DFT results

According to HSE06, ordered CdSiAs0.5P1.5 in C2, monoclinic has a calculated band gap of 1.9 eV.

According to r2SCAN, Al15Er4Gd in R-3m, rhombohedral has an elastic constant C11 of 151 GPa, an elastic constant C12 of 34.1 GPa, an elastic constant C13 of 48.7 GPa, an elastic constant C33 of 176 GPa, an elastic constant C44 of 78.0 GPa and an elastic constant C14 of -1.1 GPa.

At the HSE12 level, PtCr3N in P-4m2, tetragonal shows a calculated band gap of 0.0 eV.

At the r2SCAN level, AlNb3Ti4 in P4/mmm, tetragonal shows a mean atoms-in-molecules (AIM) charge on Ti of 0.80 e, a mean atoms-in-molecules (AIM) charge on Nb of -0.76 e and a mean atoms-in-molecules (AIM) charge on Al of -0.92 e.

According to r²SCAN+rVV10, C2H8Cl3CuN (dimethylammonium trichlorocuprate) in P-1, triclinic has an energy above the convex hull of 60 meV/atom, an atomisation energy per atom of 3.60 eV atom⁻¹ and a D_calc of 2.10 g/cc.

According to BEEF-vdW, PtRu3Lu2 in R-3m, rhombohedral has an average volume per atom of 18 Å³ per atom.

At the r2SCAN level, β-Al9Mn3Si (for T = 600 K) shows a cubic force at classical thermal amplitudes (% of harmonic) of 21, a four-phonon share of heat-carrying phonon scattering in per cent of 10 and a coherence contribution to lattice thermal conductivity in percent of 16.

At the r²SCAN with HSE06 band edges level, In2TiO5 (indium titanate) in Pnma, orthorhombic shows a p-type pinning level above the valence band edge of 1.61 eV and an n-type Fermi-level limit below the conduction band edge of -0.68 eV.

According to r2SCAN, Zn4Y8Ba5O21 in I4/m, tetragonal has a constant-volume specific heat (Cv, 298 K) of 0.400 kJ/(kg K).

At the PET-OMat-S (machine-learned potential) level, CuTiMg2 in I4/mmm, tetragonal shows a lowest optical-branch frequency at the BZ center (negative for an imaginary mode) of 72.58 cm⁻¹.

At the HSE06 level, Cs4NaCuO2Se in P4/mmm shows a calculated band gap of 2.3 eV.

At the r²SCAN + SOC level, hole carriers in Al2Sr3Ge2 in Immm, orthorhombic (remark: The undoped crystal's own electrons and holes change the coefficient by 10 μV/K or more up to 10²¹ per cm³ at 300 K, up to 10²¹ at 600 K and up to 10²¹ at 900 K, and the second set's often at heavier doping and lower temperature too. Those values, of which some even have their sign reversed, hang on the overlap, and on giving electrons and holes the same relaxation time. r2SCAN can close a real gap. HSE06 gives these bands no gap) shows a Seebeck coefficient S at T = 300 K and doping concentration 1e+18 cm⁻³ of -2 uV/K, a Seebeck coefficient S at T = 300 K and doping concentration 1e+19 cm⁻³ of -2 uV/K, a Seebeck coefficient S at T = 300 K and doping concentration 1e+20 cm⁻³ of -2 uV/K and a Seebeck coefficient S at T = 300 K and doping concentration 1e+21 cm⁻³ of -6 uV/K.